DFT (LDA) gives the VNiGe (110) surface (P2$_{1}$/m, #11) (11.3 Å film) a WF of 4.29 eV.